DFT results

formula & space group & theory & metalens zone efficiency at 532 nm [%] \\
\hline
Ag2GeTeS2 & No. 9 & Meep, on r²SCAN+rVV10 with the gap of HSE06 & 12.3 \\